Computed values

Li5AgS3 [C2/c] by r²SCAN → formation energy relative to the convex hull 17 meV/atom, cohesion energy 3.44 eV/atom, density ρ 2.72 g/cc
Pd12In3Al [P4/mmm] by r²SCAN → elastic stiffness C11 188 GPa, elastic stiffness C12 151 GPa, elastic stiffness C13 155 GPa, elastic stiffness C33 187 GPa, elastic stiffness C44 73.3 GPa, elastic stiffness C66 71.6 GPa
Cu3V4Se8 [Cm] by r²SCAN → heat of formation -0.72 eV/atom
HfSb [Cmcm] by r²SCAN → N(EF) including spin-orbit coupling 0.58 per eV per atom
CsCO2N5 [C2/c] by r²SCAN → density-of-states mass of conduction electrons 19 mₑ, effective density of states for electrons at T = 300 K 2.1e+21 cm⁻³, energy separation to the next conduction band 0.00 eV, valence-band density-of-states effective mass 33 mₑ, VB effective density of states at 300 K 4.8e+21 cm⁻³, energy separation between the two highest valence bands 0.00 eV
LiCdPO4 [Pna21] by r²SCAN → powder d_eff 0.06 pm/V, d_max for E(2ω) ∥ E(ω) 0.09 pm/V, Miller δ 0.009 pm/V
Mn6NiBi2 [P-62m] by rev-vdW-DF2 (remark: doubtful) → spin polarisation near the Fermi level 29.06 %
Ag2CuSbS4 [I-42m] by r²SCAN → calculated band gap including spin-orbit coupling 0.00 eV
AgInSnSe4 [Imma] by r2SCAN+rVV10 → EFG tensor eigenvalue Vzz for Sn -3.53 ×10²¹ V/m², asymmetry parameter η of the Sn EFG tensor 0.42
double perovskite NaLa2TaO6 by PBEsol → lowest optical phonon frequency at Γ (imaginary shown as negative) 58.76 cm⁻¹, direction-averaged optical dielectric constant 4.563, polarization-averaged long-wavelength refractive index 2.136
Ba5Os3O15Cl [P63cm], 189Os Mössbauer spectrum by r²SCAN → Os isomer shift relative to a ¹⁸⁹Ir source -2.24 mm/s
Tl2PuO2Cl4 [C2/m] by r2SCAN+rVV10 → nearest-neighbour Pu–O distance 1.74 Å, nearest-neighbour Pu–Cl distance 2.67 Å, nearest-neighbour Tl–Cl distance 3.24 Å
In0.4375Ga0.5625As0.5625P0.4375/In0.375Al0.375Ga0.25P on GaAs(001) by HSE06 with spin–orbit coupling → Ec(second layer) - Ec(first layer) 0.283 eV, Ev(first layer) - Ev(second layer) 0.543 eV, calculated energy gap of the first layer 1.28 eV, calculated energy gap of the second layer 2.11 eV
AgCuGaF6 [C2/c] by r²SCAN → mh* at 8° from [10−1] 3.8 mₑ, hole mass along the b-axis 6.2 mₑ, mh* at 26° from [101] 33 mₑ
MgHg5Se4Te2 [P3m1], on the lattice of MgCd5Se4Te2 by SCAN0 → calculated lowest direct band-gap energy E_dir 0.579 eV
SnF3 [C2/c] by r²SCAN → band gap pressure coefficient 39.0 meV/GPa, calculated band gap volume deformation potential -0.51 eV, calculated volume deformation potential of the minimum direct band gap -0.51 eV, bulk modulus B 13.0 GPa
In2Ti2O7 [C2/m], point defect V_{In}, at the chemical potential limit most favorable to the defect by r2SCAN with HSE06 band edges → midgap formation energy 4.03 eV
SrCa2Pd2 [P4/mbm] by r²SCAN → EFG tensor eigenvalue Vzz for Sr 5.83 ×10²¹ V/m², asymmetry parameter η of the Sr EFG tensor 0.00, absolute value of eQV_zz/h at the strontium nucleus 43.0 MHz, max. NQR freq. (Sr) 7.16 MHz, EFG tensor eigenvalue Vzz for Ca 2.73 ×10²¹ V/m², asymmetry parameter η of the Ca EFG tensor 0.02
As2SSe2 [R-3m], -0.75% (0001) biaxial strain by r2SCAN+D3(BJ) → energy relative to the unstrained structure 1.175 meV/atom, average of the two in-plane principal stresses (tension taken as positive) -1.106 GPa
KB2BiO6 [R-3], at the lattice parameters of KB2SbO6 by HSE06 → calculated band gap Eg 3.40 eV
NbAl [Cmmm] by r²SCAN → lowest energy change on exchanging the positions of two dissimilar atoms 0.99 eV
PrH2I [R-3m] by r2SCAN+rVV10 → effective hole mass parallel to the ab plane 0.28 mₑ, effective mass of holes in the c direction 10 mₑ
Li3MnCr2O6 [P-1] by r²SCAN → modulus of elasticity in shear 76 GPa, Young's modulus 190 GPa
Na2BaVSe4 [I-42m] by r2SCAN+rVV10 → density of states at the Fermi energy 0.20 per eV per atom
Ni4N [Pm-3m], (211) slab by r²SCAN → surface formation energy 1.95 J/m2
C11H14Cl2N2Sn [P-1] by r2SCAN+rVV10 → CBM effective mass 1.90 mₑ
B-Ta2O5, point defect Au_{i}, at the chemical potential limit most favorable to the defect by r2SCAN with HSE06 band edges (remark: further charges may be stable) → defect formation energy of the +4 charge state for EF at the valence band edge -4.08 eV, defect formation energy of the +3 charge state for EF at the valence band edge -2.83 eV, defect formation energy of the +2 charge state for EF at the valence band edge -0.83 eV, defect formation energy of the +1 charge state for EF at the valence band edge 0.67 eV
Cu2GaBSe4 [I-4], (101) surface, ending in Se over Ga and, on the other side, ending in Cu over Se and Cu by r²SCAN → average surface energy of the two slab faces 0.50 J/m2, azimuthally averaged mean surface stress (tensile > 0) -0.3 N/m
NiPdPtGa [F-43m] by r²SCAN → real permittivity ε′ at 633 nm -0.22, Im(ε) at 633 nm 13
RbRuHCl6 [P-1] by HSE06 → calculated minimum vertical gap between the valence and conduction bands 1.71 eV
Rb2ZnGeSe4 [I-42m] by HSE06 → length of lattice vector a 8.357 Å, lattice parameter c 6.659 Å
SrZrO3 [Pnma], interstitial O by HSE06 (remark: further charges may be stable) → (+2/0) defect level above the top of the valence band 0.62 eV, (+2/0) defect level below the bottom of the conduction band 4.70 eV, (0/−2) defect level above the top of the valence band 2.76 eV, (0/−2) defect level below the bottom of the conduction band 2.56 eV